Co1 Mn2 Pd1 (Fm-3m) / r²SCAN / net magnetic moment: 9.27 μB per formula unit
CuAu-ordered InGaSb$_2$ (P-4m2) / r2SCANh / magnetic moment per formula unit: 0.00 μB